Calculated properties

NbTi2O6 (P4_2/mnm, tetragonal) | r²SCAN | unit-cell volume (18 atoms) 196.8 Å³ | volume per atom 10.94 Å³
Li2Mo3Se4 (P-1, triclinic) | r²SCAN | unit-cell volume 338.0 Å³ | number of atoms in the cell 18
LaPdTl (P-62m, hexagonal) | r²SCAN | unit-cell volume 221.7 Å³ | number of formula units Z 3
manganese monogermanide (P6/mmm, hexagonal) | HSEsol (remark: doubtful) | unit-cell volume (6 atoms) 105.8 Å³
C8H6Br2N2 (Pca21) | r2SCAN+D3(BJ) | unit-cell volume (72 atoms) 847.6 Å³
YScS3 (Fddd, orthorhombic) | r²SCAN | unit-cell volume 1876 Å³ | number of atoms in the cell 80
lithium permanganate (Cmcm, orthorhombic) | r²SCAN | unit-cell volume (Z = 4) 285.1 Å³ | volume per atom 11.88 Å³
CaNiSi2O6 (C2/c, monoclinic) | PBE | unit-cell volume 451.7 Å³ | number of atoms in the cell 40